Calculated properties

Calculations on Ag₅Br₆ (space group C2/m) with r2SCAN+rVV10 yield a reflectivity (450 nm) of 13 %, a reflectivity (550 nm) of 10 %, a reflectivity (633 nm) of 7 % and a reflectivity (650 nm) of 6 %.